Computed values

Q: What does r2SCAN+U+rVV10 give for KCuBr3 (potassium copper bromide) (P21/c)?
A: The magnetic moment is 0.00 μB/formula unit.

Task: estimate the HSEsol result for Ag4PbMg7Ga4Se16 (P-4).
Answer: magnetic moment 0.00 μB/formula unit

Q: What does PBE+U give for cryolite-type Na3GdBr6 (P21/c)?
A: The magnetic moment is 7.0 μB/formula unit.

Q: What does r²SCAN give for the Ni-Ru-Rh compound Ni5RuRh4 (C2/m)?
A: The magnetic moment is 7.39 μB/formula unit.

Q: What does r²SCAN give for Cu3Sc3Te8 (copper scandium telluride) (R-3m)?
A: The magnetic moment is 0.00 μB/formula unit.

Task: estimate the HSE06+D3 result for CeNBr (P4/nmm).
Answer: magnetic moment 0.00 μB/formula unit

Task: estimate the r2SCAN+rVV10 result for IrSiTe (Fdd2).
Answer: magnetic moment 0.00 μB/formula unit

Q: What does r²SCAN give for ZnFeGaO4 (zinc iron gallium oxide) (Imma)?
A: The magnetic moment is 0.00 μB/formula unit.

Task: estimate the r²SCAN result for MnNiAs (Pnma).
Answer: magnetic moment 4.0 μB/formula unit

Task: estimate the r2SCAN+rVV10 result for monoclinic Tm2(CN2)3 (remark: 4f moments left out).
Answer: magnetic moment 0.00 μB/formula unit

Q: What does r²SCAN give for Nb8W6O7 (P4/mmm)?
A: The magnetic moment is 0.00 μB/formula unit.

Q: What does r²SCAN give for BaCaH4 (barium calcium hydride) (P4/nmm)?
A: The magnetic moment is 0.00 μB/formula unit.

Task: estimate the r²SCAN result for HfVO4 (hafnium vanadium oxide) (P4/mmm) (remark: another spin order may be lower).
Answer: magnetic moment 1.00 μB/formula unit

Task: estimate the r²SCAN result for Ti6In2Ge (titanium indium germanide) (P-62m).
Answer: magnetic moment 0.00 μB/formula unit

Q: What does optB88-vdW give for Ba3Fe2S6 (barium iron sulfide) (I4/mmm) (remark: not the ground state)?
A: The magnetic moment is 8.69 μB/formula unit.

Task: estimate the r2SCAN+U result for MnFeF6 (manganese iron fluoride) (C2/c).
Answer: magnetic moment 0.00 μB/formula unit